Simulation summary

[r²SCAN+rVV10 with HSE06 band edges] R-3c Al2O3(0001) on P-3m1 BaMg2Bi2(0001): valence offset (film less substrate) = -5.07 eV, conduction offset (film less substrate) = 2.56 eV
[r²SCAN+rVV10 with HSE06 band edges] Cu3VS4(110) (P-43m) on an InGaSb2(100) (P-4m2) [zincblende (110)] substrate: valence offset (film less substrate) = -1.01 eV, conduction offset (film less substrate) = 0.88 eV
[r²SCAN+rVV10 with HSE06 band edges] HfPdSn(110) (F-43m) on a HoNiSb(110) (F-43m) substrate (remark: 4f levels left out): valence offset (film less substrate) = 0.07 eV, conduction offset (film less substrate) = 0.24 eV
[r²SCAN+rVV10 with HSE06 band edges] InGaZnO4(11-20) (R3m) on a PbSe(111) (Fm-3m) substrate: valence offset (film less substrate) = -2.42 eV, conduction offset (film less substrate) = 0.252 eV
[r²SCAN+rVV10 with HSE06 band edges] Sr2Si(100) (Pnma) on a LaAlO3(110) (Pm-3m) substrate: valence offset (film less substrate) = 4.26 eV, conduction offset (film less substrate) = 0.184 eV
[r²SCAN+rVV10 with HSE06 band edges] MgAl2O4(100) (Fd-3m) on a Ba2ZrO4(001) (I4/mmm) substrate: valence offset (film less substrate) = -1.54 eV, conduction offset (film less substrate) = 1.12 eV
[r²SCAN+rVV10 with HSE06 band edges] P212121 GeF2(101) on R-3c Fe2O3(0001): valence offset (film less substrate) = 0.11 eV, conduction offset (film less substrate) = 1.81 eV
[r²SCAN+rVV10 with HSE06 band edges] ZnSe(100) (F-43m) on a BaMg2Sb2(0001) (P-3m1) substrate: valence offset (film less substrate) = -1.06 eV, conduction offset (film less substrate) = 0.11 eV
[r²SCAN+rVV10 with HSE06 band edges] AlN(11-20) (P63mc) on an AlGa3N4(010) (Cm) [wurtzite (11-20)] substrate: valence offset (film less substrate) = -0.64 eV, conduction offset (film less substrate) = 1.27 eV
[r²SCAN+rVV10 with HSE06 band edges] As2Se3(010) (P21/c) on a HoNiSb(110) (F-43m) substrate (remark: 4f levels left out): valence offset (film less substrate) = -0.90 eV, conduction offset (film less substrate) = 0.65 eV
[r²SCAN+rVV10 with HSE06 band edges] HfSiO4(110) (I41/amd) on a BaAgP(10-10) (P63/mmc) substrate: valence offset (film less substrate) = -5.20 eV, conduction offset (film less substrate) = 1.36 eV
[r²SCAN+rVV10 with HSE06 band edges] Ge2ON2(110) (Cmc21) on an As2Te3(001) (C2/m) substrate: valence offset (film less substrate) = -1.98 eV, conduction offset (film less substrate) = 1.81 eV
[r²SCAN+rVV10] GaAs(110) (F-43m) on a SiGe(110) (F-43m) substrate (remark: not checked against measurements): valence offset (film less substrate) = -0.30 eV, conduction offset (film less substrate) = -0.06 eV
[r²SCAN+rVV10 with HSE06 band edges] Ga2Se3(010) (Cc) on a CuGaS2(110) (I-42d) substrate: valence offset (film less substrate) = -0.374 eV, conduction offset (film less substrate) = -0.502 eV
[r²SCAN+rVV10 with HSE06 band edges] CeO2(111) (Fm-3m) on a BP(111)B (F-43m) substrate: valence offset (film less substrate) = -2.70 eV, conduction offset (film less substrate) = -1.17 eV
[r²SCAN+rVV10 with HSE06 band edges] BaZrN2(001) (P4/nmm) on a GaAs(110) (F-43m) substrate, lattice match 2: valence offset (film less substrate) = 0.792 eV, conduction offset (film less substrate) = 1.47 eV
[r²SCAN+rVV10 with HSE06 band edges] InGaP2(100) (P-4m2) [zincblende (110)] on an InGaO3(11-20) (P63/mmc) substrate: valence offset (film less substrate) = 2.54 eV, conduction offset (film less substrate) = 1.03 eV
[r²SCAN+rVV10 with HSE06 band edges] CaI2(0001) (P-3m1) on a Mg3Sb2(0001) (P-3m1) substrate: valence offset (film less substrate) = -3.99 eV, conduction offset (film less substrate) = -0.226 eV
[r²SCAN+rVV10 with HSE06 band edges] BaO(100) (Fm-3m) on a WS2(0001) (P63/mmc) substrate: valence offset (film less substrate) = 0.311 eV, conduction offset (film less substrate) = 2.03 eV
[r²SCAN+rVV10 with HSE06 band edges] BaF2(110) (Fm-3m) on an AgGaS2(101) (I-42d) substrate: valence offset (film less substrate) = -3.83 eV, conduction offset (film less substrate) = 2.73 eV
[r²SCAN+rVV10 with HSE06 band edges] Sr2Ge(001) (Pnma) on a Nd2O2Se(01-11) (P-3m1) substrate (remark: 4f levels left out): valence offset (film less substrate) = 2.00 eV, conduction offset (film less substrate) = -0.20 eV
[r²SCAN+rVV10 with HSE06 band edges] I4/mmm Na2HgO2(001) on P42/mnm SnO2(100): valence offset (film less substrate) = 2.49 eV, conduction offset (film less substrate) = 2.43 eV
[r²SCAN+rVV10 with HSE06 band edges] SrN2O6(110) (Pa-3) on a CuInS2(110) (I-42d) substrate: valence offset (film less substrate) = -3.85 eV, conduction offset (film less substrate) = 0.748 eV
[r²SCAN+rVV10 with HSE06 band edges] P63mc CdS(11-20) on P63/mmc K3As(0001): valence offset (film less substrate) = -1.79 eV, conduction offset (film less substrate) = -0.332 eV
[r²SCAN+rVV10 with HSE06 band edges] AgGaSe2(101) (I-42d) on a Ba2HfS4(110) (I4/mmm) substrate: valence offset (film less substrate) = 0.904 eV, conduction offset (film less substrate) = 0.669 eV
[r²SCAN+rVV10 with HSE06 band edges] LaVO4(011) (P21/c) on a MgGeO3(110) (C2/c) substrate: valence offset (film less substrate) = -0.48 eV, conduction offset (film less substrate) = 0.05 eV
[r²SCAN+rVV10 with HSE06 band edges] HgCdTe2(112) (P-4m2) [zincblende (110)] on a ZnSnSb2(110) (I-42d) substrate, lattice match 4 (remark: not checked against measurements): valence offset (film less substrate) = -0.44 eV, conduction offset (film less substrate) = -0.37 eV
[r²SCAN+rVV10 with HSE06 band edges] Bi2Se3(0001) (R-3m) on a SrZn2As2(0001) (P-3m1) substrate: valence offset (film less substrate) = -1.06 eV, conduction offset (film less substrate) = -1.93 eV
[HSE06] AlInP2(100) (P-4m2) [zincblende (110)] on a Ge(110) (Fd-3m) substrate (remark: not checked against measurements): valence offset (film less substrate) = -1.28 eV, conduction offset (film less substrate) = 0.19 eV
[r²SCAN+rVV10 with HSE06 band edges] K2Se(110) (Fm-3m) on a Cu3TaS4(110) (P-43m) substrate: valence offset (film less substrate) = 0.0726 eV, conduction offset (film less substrate) = 0.186 eV
[r²SCAN+rVV10 with HSE06 band edges] NaF(100) (Fm-3m) on a KCl(100) (Fm-3m) substrate: valence offset (film less substrate) = -1.87 eV, conduction offset (film less substrate) = 0.368 eV
[r²SCAN+rVV10 with HSE06 band edges] Ca2Sn(100) (Pnma) on a Ge2ON2(010) (Cmc21) substrate: valence offset (film less substrate) = 4.36 eV, conduction offset (film less substrate) = 0.28 eV